DFT results

## CdHgS2 (space group P-4m2)
LDA results
hole eff. mass (directional harmonic avg.): 0.118 m₀

## hafnium germanate (space group Cmmm)
LDA results
hole eff. mass (directional harmonic avg.): 1.651 m₀

## Al1 B1 N1 P1 (space group P3m1), +1% uniaxial strain along [11-20], other dimensions held
rSCAN results
hole eff. mass (directional harmonic avg.): 0.374 m₀

## B2 N1 P1 (space group P-4m2), -0.5% biaxial strain in the (001) plane
PBEsol results
hole eff. mass (directional harmonic avg.): 0.294 m₀
arithmetic mean of the Voigt and Reuss shear moduli: 215.3 GPa
Hill-averaged Young's modulus: 498.9 GPa
elastic stiffness constant C11: 538.6 GPa
elastic stiffness constant C12: 55.02 GPa

## NaNCO (space group R3m), +2% biaxial strain in the (0001) plane
PBEsol results
hole eff. mass (directional harmonic avg.): 2.525 m₀
arithmetic mean of the Voigt and Reuss shear moduli: 6.11 GPa
Hill-averaged Young's modulus: 16.87 GPa
elastic stiffness constant C11: 31.10 GPa
elastic stiffness constant C12: 10.70 GPa

## In1 N2 Sc1 (space group P-4m2)
PBEsol results
hole eff. mass (directional harmonic avg.): 1.104 m₀
arithmetic mean of the Voigt and Reuss shear moduli: 44.06 GPa
Hill-averaged Young's modulus: 119.7 GPa
elastic stiffness constant C11: 232.6 GPa
elastic stiffness constant C12: 76.56 GPa

## cubic barium stannate (space group Pm-3m), at 10 GPa
PBE+D3(BJ)+SOC results
remark: doubtful
hole eff. mass (directional harmonic avg.): 0.956 m₀

## Li2 Nb1 O6 Ta1 (space group R-3)
PBEsol results
hole eff. mass (directional harmonic avg.): 1.838 m₀

## Al1 N3 Sc1 Y1 (space group P3m1)
PBEsol results
remark: doubtful: the gap is so narrow that the bands may be inverted
hole eff. mass (directional harmonic avg.): 0.423 m₀

## cristobalite-type BPO4 (space group I-4), +1.5% biaxial strain in the (001) plane, other dimensions held
optB86b-vdW results
remark: doubtful
hole eff. mass (directional harmonic avg.): 3.725 m₀

## cubic boron nitride
PBEsol results
hole eff. mass (directional harmonic avg.): 0.518 m₀

## zinc telluride
PBEsol results
hole eff. mass (directional harmonic avg.): 0.182 m₀
experiment: hole mass 0.6 m_e (300 K)

## In2AlSb3 (space group Imm2)
revTPSS results
hole eff. mass (directional harmonic avg.): 0.082 m₀

## Li2Se (space group Fm-3m), on the lattice of Li2S
PBE results
hole eff. mass (directional harmonic avg.): 0.526 m₀

## zincblende SiGe, -0.5% biaxial strain in the (001) plane
PBE results
hole eff. mass (directional harmonic avg.): 0.153 m₀

## HZO (space group Pmmn), +2.25% shear strain between [100] and [001]
vdW-DF2 results
remark: doubtful
hole eff. mass (directional harmonic avg.): 1.727 m₀